First-principles data

[r2SCAN meta-GGA] Ti3Zn2N in P4132: μ_0M = 0.33 T, P(E_F) = -45 %
[r²SCAN+U+rVV10] CsCoSbCl6 in P312: μ_0M = 0.12 T
[r2SCAN meta-GGA] Mn2Pt9Zn in P4/mmm: μ_0M = 0.59 T, P(E_F) = 15 %
[r2SCAN meta-GGA] Na3AmF6 in P21/c: μ_0M = 0.48 T
[r2SCAN meta-GGA] TaNb(PO4)3 in R3c: μ_0M = 0.048 T
[r2SCAN meta-GGA] Y2Sc2Sn2O in I4/mmm: μ_0M = 0.12 T, P(E_F) = 11 %
[r2SCAN meta-GGA] Ni3Zn in Pmmn: μ_0M = 0.39 T, P(E_F) = -64 %
[r²SCAN+U] CuNiPtO4 in Imma: μ_0M = 0.15 T, P(E_F) = 100 %
[r²SCAN+U] MgUF6 in Fm-3m: μ_0M = 0.16 T
[r²SCAN+rVV10] YMnB in P4/nmm: μ_0M = 0.48 T, P(E_F) = -10 %
[r2SCAN meta-GGA] BaSr3Ag in Cm: μ_0M = 0.018 T, P(E_F) = -3 %
[r²SCAN+U] ordered Cu2Br0.5Cl2.5 in Pmmn: μ_0M = 0.11 T